DFT results

r²SCAN predicts that Hf4FeCu [P4/mmm, No. 123] has a formation enthalpy of -0.07 eV/atom.
HSE06 gives LiMn2(P2O7)2 [P1, No. 1] a theoretical minimum direct band gap of 1.68 eV.
HSE06@PBE predicts that a sheet of SnZnSe2 (+1.2% biaxial strain in its plane) (remark: doubtful) has a valence band maximum below the vacuum level of 5.88 eV.
HSE06 gives Rb2Nb3Cl9 [C2/m, No. 12] a theoretical energy gap of 1.54 eV.
r²SCAN gives RbKRh2O4 [P-6m2] an energy spacing of the two uppermost valence bands of 0.01 eV.
r2SCAN with HSE06 band edges predicts that the V_{Ca} defect in gamma-tricalcium phosphate (on the 6c site with fractional coordinates (0, 0, 0.2)) (remark: further charges may be stable) has an emission FWHM at 300 K for electron capture in charge state -1 of 0.88 eV.
r2SCAN+rVV10 predicts that TlICl5 [C2/c, No. 15] has a formation enthalpy of -0.58 eV/atom.
r²SCAN gives SrIr2In5 [Immm] an elastic constant C44 of 29.9 GPa, an elastic constant C55 of 30.0 GPa and an elastic constant C66 of 42.3 GPa.
r²SCAN gives Sr4SnO6 [R-3c, No. 167] (evaluated at temperature T = 300 K) an upper cut-off frequency enclosing 50% of the integrated spectral thermal conductivity κ(ω) of 60 cm⁻¹ and an upper cut-off frequency enclosing 90% of the integrated spectral thermal conductivity κ(ω) of 195 cm⁻¹.
r²SCAN gives ScVIr2Sb2 [Pmn21, No. 31] an average net Bader charge per Sc atom of 1.60 e, an average net Bader charge per V atom of 1.26 e, an average net Bader charge per Ir atom of -1.56 e and an average net Bader charge per Sb atom of 0.13 e.
r²SCAN gives CdBeS2 [Pna21] a ΔE_hull of 31 meV per atom, a cohesive energy per atom of 3.68 eV/atom and a crystal density of 4.03 g/cm3.
r²SCAN predicts that Ca5InSi2 [I4/mcm, No. 140] has a bulk modulus B of 38 GPa.
r²SCAN predicts that Pb2B2S5 [P41212, No. 92] has a shear modulus μ of 19.2 GPa, a Young's modulus of elasticity of 49.9 GPa, a Poisson's ratio ν of 0.30, a crystal density of 5.37 g/cm3, an incompressibility K of 41.3 GPa and a universal anisotropy factor AU of 0.23. When Pb2B2S5 (monoclinic) is measured, the density is 5.75 g/cm³ (X-ray density).
r2SCAN+rVV10 predicts that Rb3Ce3CdS8 [R-3m, No. 166] has a spin polarization of the current of 100 %.
r2SCAN+U gives CuCoF5 [C2/c, No. 15] a mean atomic volume of 12.5 Å³ per atom.
HSE06 predicts that the neutral H_{i} defect in Mg2FeGa3 [P63/mmc, No. 194] (relative to the pure elements, supercell of 36 atoms) (remark: doubtful: it includes the strain energy of another functional's geometry) has an energy of formation of 0.52 eV.
optB88-vdW predicts that Sr3NiAs2O9 [P-3m1] (on the lattice of Sr3NiSb2O9) has a N(E) within ~0.4 eV of EF of 0.489 states/eV per atom, a spin polarization near the Fermi level of -39.18 % and a largest local magnetic moment (spin contribution) of 1.567 μ_B.
PBEsol predicts that IrPt3Rh4 [R-3m, No. 166] (at 3 GPa) has a frequency of the lowest Γ-point optical mode (negative values denote imaginary frequencies) of 107.8 cm⁻¹.
MACE-MPA-0 (machine-learned potential) predicts that BaScSn [P4/nmm, No. 129] has a bulk modulus B of 22 GPa.
r²SCAN gives Ta2Cr3Ga [R-3m, No. 166] a shear modulus μ of 102 GPa, a Young's modulus of elasticity of 266 GPa, a Poisson's ratio ν of 0.31, a crystal density of 11.7 g/cm3, an incompressibility K of 235 GPa and a universal anisotropy factor AU of 0.34.
r²SCAN gives ThV2O7·2H2O [P-1, No. 2] a static k value of 11.1.
r²SCAN gives Ba4SrNb3O12 [Im-3m, No. 229] a theoretical energy gap of 0.00 eV.
r²SCAN gives Sr2Pd3Ga4Al [P-4m2, No. 115] a bandwidth of hyperbolic dispersion of 0.00 eV and an avg. Im ε_inter for λ from 800 to 2500 nm of 37.
r²SCAN gives ordered In3Se1.5S0.5 [Pm, No. 6] a mean atomic volume of 26.5 Å³ per atom.
r2SCAN+rVV10 gives glassy 73.4SnO2-22.2Ga2O3-4.4In2O3 (mol%) (remark: a learned potential made the glass) a harmonic lattice specific heat CV at 100 K of 0.165 J g⁻¹ K⁻¹, a harmonic lattice specific heat CV at 150 K of 0.249 J g⁻¹ K⁻¹, a harmonic lattice specific heat CV at 200 K of 0.315 J g⁻¹ K⁻¹, a harmonic lattice specific heat CV at 250 K of 0.365 J g⁻¹ K⁻¹, a harmonic lattice specific heat CV at 300 K of 0.401 J g⁻¹ K⁻¹ and a harmonic lattice specific heat CV at 400 K of 0.449 J g⁻¹ K⁻¹.
r2SCAN with spin–orbit coupling predicts that LaSiBO5 stillwellite [P31, No. 144] has a r²SCAN energy gap with spin-orbit interaction of 5.14 eV.
r²SCAN gives MnTi4S8 [C2/m, No. 12] a manganese 3d occupation number per atom of 5.3, a band center ε_3d − EF of occupied Mn states of -3.54 eV, a titanium 3d occupation number per atom of 2.7, a band center ε_3d − EF of occupied Ti states of -3.49 eV, a sulfur 3p occupation number per atom of 4.7 and a band center ε_3p − EF of occupied S states of -3.78 eV.
HSE06 predicts that BaRu2GeAs [I4mm, No. 107] has a N(E) within ~0.2 eV of EF of 0.328 states/eV per atom, an isotropic shear modulus μ (Hill approximation) of 57.34 GPa, a Hill-averaged Young's modulus of 136.8 GPa, a stiffness matrix element C11 of 202.1 GPa, a stiffness matrix element C12 of 60.00 GPa and a stiffness matrix element C13 of 37.22 GPa.
r²SCAN predicts that boron oxide [Imm2, No. 44] has a shear modulus μ of 161 GPa and a Young's modulus of elasticity of 359 GPa. Measurements on B2O3 (amorphous, glass) find a shear modulus of 6.55 GPa (298 K) and a Young's modulus of 17.4 GPa (ultrasonic).
r2SCAN with spin–orbit coupling gives hole carriers in C6H4CuN5 [P-1, No. 2] (remark: The holes are so heavy that they may hop rather than move in bands, which the calculation assumes) a thermopower S with 1e+18 carriers/cm³ at 300 K of 733 μV/K, a thermopower S with 1e+19 carriers/cm³ at 300 K of 534 μV/K, a thermopower S with 1e+20 carriers/cm³ at 300 K of 336 μV/K and a thermopower S with 1e+21 carriers/cm³ at 300 K of 136 μV/K.
r²SCAN predicts that Ca2Au15Sn2 [R-3m] has a bare conduction-electron plasma energy Ep of 4.35 eV, a lowest bare plasma energy over all polarisations of 3.89 eV, a −ε1/ε2 at 633 nm of 0.71, an absorptance averaged over the solar spectrum in the opaque limit of 32 %, a T_vis of a 10 nm film of 33 % and a bandwidth of hyperbolic dispersion of 0.00 eV.
r²SCAN gives GdNi2Ga [Pmma, No. 51] a shear modulus μ of 49 GPa and a Young's modulus of elasticity of 127 GPa.